Calculated properties

## cubic Au1 S2 (space group Pa-3, no. 205)
LDA results
unit-cell volume: 221.3 Å³
number of formula units Z: 4